Simulation summary

r²SCAN gives LiBiSe2 (space group I41/amd) a calculated E_gap of 0.71 eV.
PBEsol, Reuss's bound at 300 K predicts that Ti2AlN (space group P63/mmc) has a PBEsol Reuss bulk modulus KR at 300 K of 159 GPa. In experiments on Ti2AlN (P63/mmc), the bulk modulus is 169 GPa (MAX phase).
PBE gives Ba4Pt5Si3 (space group R3) a D_calc of 8.61 g/cm3, a decomposition energy ΔEd (compound minus competing phases) of 55 meV per atom, an energy of cohesion of 4.94 eV/atom and a Fermi-level density of states of 0.56 per eV per atom.
r²SCAN predicts that MnFe4Se4 (space group P-43m) has a largest local moment of 4.05 μ_B, a net magnetization of 0.56 T and a magnetic energy difference ΔE = E_other − EFM (lowest-energy other order) of -81 meV per magnetic atom.
PBEsol predicts that LiIrSb (space group F-43m) has a magnetic moment of 0.00 Bohr magnetons per atom.
r²SCAN predicts that La2HfO5 (space group C2/c) (spin-unpolarized) has an atomic volume of 15.2 A^3/atom.
r2SCAN, of the electrons alone, at long wavelengths gives Na2LiAlF6 (space group Pna21) an optical anisotropy Δn of 0.004 and a refraction index of 1.355.
r²SCAN predicts that PrAg4Zn (space group R3m) has a D_calc of 9.05 g/cm3, a decomposition energy ΔEd (compound minus competing phases) of -9 meV per atom and a Fermi-level density of states of 0.39 per eV per atom.